Calculated properties

When Ba2MoTcO6 (Fm-3m) is calculated with DFT-r2SCAN, the energy of formation is -2.54 eV/atom.

We ran r²SCAN and HSE06 on CuAl2O4 (I41/amd) and found that its strongest infrared line is 472 cm-1, its strongest infrared line's intensity is 2335 km/mol, its total infrared intensity is 6526 km/mol and its highest polar longitudinal frequency is 859 cm-1.

When holes in Mg3HgS4 (Pmn21) is calculated with HSE06 with spin–orbit coupling, the highest power factor over relaxation time (300 K) is 13 ×10¹⁰ W/(m K² s), the highest power factor over relaxation time (600 K) is 30 ×10¹⁰ W/(m K² s) and the highest power factor over relaxation time (900 K) is 39 ×10¹⁰ W/(m K² s).

We ran DFT-r2SCAN on D022 TaAl3 and found that its permittivity at 633 nm (ε1) is 21 and its permittivity at 633 nm (ε2) is 32.

When La2MgIrO6 (P21/c) is calculated with DFT-r2SCAN, the electron mass (at 17° from c) is 1.8 m_e, the electron mass (at 17° from the normal to the bc plane) is 5.9 m_e and the electron mass (along b) is 14 m_e.

We ran DFT-r2SCAN on GdAlO3 perovskite (Pnma) and found that its density is 7.44 g/cm³, its energy above competing phases is -19 meV/atom and its cohesive energy is 6.81 eV/atom. Experimentally, it has a density of 7.44 g/cm³ (perovskite, from unit-cell volume).

When Nb6FeBi2 (P-62m) is calculated with DFT-PBEsol, the volume is 18.5 Å³/atom.

We ran r²SCAN+rVV10 with HSE06 band edges on La replacing Sr in SrCaMgSbAs (Cmc2_1) (in the growth limit that most favours this defect) and found that its formation energy with Fermi level in mid gap is 0.22 eV.

When Cs2PoI6 (I4/m) is calculated with MVS (remark: doubtful), the hole mass (harmonic mean over directions) is 0.888 m_e.

When InGa4Al (C2/m) is calculated with DFT-r2SCAN, the reflectance (450 nm) is 76 %, the reflectance (550 nm) is 76 %, the reflectance (633 nm) is 77 % and the reflectance (650 nm) is 77 %.

We ran DFT-r2SCAN on Hf5RuZn4 (P4/mmm) and found that its nearest neighbours (Hf–Ru) is 2.81 Å and its nearest neighbours (Hf–Zn) is 2.83 Å.

When Li4Sr3Ge2N6 (C2/m) is calculated with DFT (LDA), the energy of formation is -1.04 eV/atom.

We ran r²SCAN+rVV10 on TbBiBr6 (C2) and found that its hole mass (at 3° from the normal to the bc plane) is 1.3 m_e, its hole mass (at 3° from c) is 2.4 m_e and its hole mass (along b) is 3.0 m_e.

We ran DFT-r2SCAN on Ta11Al4 (P2/m) and found that its states at the Fermi level per eV per atom of its element (Ta 5d) is 0.74 and its states at the Fermi level per eV per atom of its element (Al 3p) is 0.12.

We ran DFT-r2SCAN on BaMg2CoGa (P4/mmm) (remark: metallic, and in good metals electrons carry most of the heat) and found that its bulk over shear modulus is 1.42, its longitudinal sound speed is 4.44 km/s, its transverse sound speed is 2.67 km/s, its mean sound speed is 2.96 km/s, its Debye temperature is 306 K and its minimum lattice thermal conductivity is 0.66 W/(m K).

We ran DFT-r2SCAN on hexagonal Ni3Sn and found that its highest phonon energy is 34 meV.

We ran DFT-r2SCAN on monoclinic SrAl2O4 and found that its bulk modulus is 86 GPa.

We ran DFT-r2SCAN on Na2PuF8 (I4/mmm) and found that its sizes of spin moments (with spin-orbit coupling, Pu) is 1.84 μB and its net spin moment (with spin-orbit coupling) is 1.89 μB per formula unit.

When Mg2OsH6 (Fm-3m) is calculated with DFT-r2SCAN, the shear modulus is 58.9 GPa, the Young's modulus is 143 GPa, the Poisson ratio is 0.22, the density is 5.55 g/cm³, the hydrostatic bulk modulus is 83.7 GPa and the universal anisotropy index is 0.00.

We ran DD-RSH-CAM on ordered Cd0.2Hg0.2Zn0.6S (Imm2) (constrained to the CdHgZn3Se5 lattice) and found that its calculated smallest direct gap is 2.108 eV.

When Na2SiMoN4 (I-4) (on the lattice of Na2GeMoN4) is calculated with DFT (LDA), the mean electron mass is 1.82 m_e.

We ran a learned potential (on structures that it relaxed and DFT didn't) on CrVO4-type InVO4 (ion: Cu, by: interstitial, directions: 1) and found that its migration barrier for interstitial Cu along the easiest path, by a learned potential is 1.349 eV.

When ZrPtGe (F-43m) is calculated with DFT-r2SCAN, the powder d is 93.4 pm/V, the largest d with pump and harmonic polarised alike is 128 pm/V, the refractive index is 3.98 and the Miller ratio is 0.029 pm/V.

When Mg3Co2Ga7 (C2/c) is calculated with DFT-r2SCAN, the field gradient Vzz (Co) is -1.09 ×10²¹ V/m², the field gradient's asymmetry (Co) is 0.47, the quadrupole coupling size (Co) is 11.0 MHz and the highest NQR line (Co) is 2.31 MHz.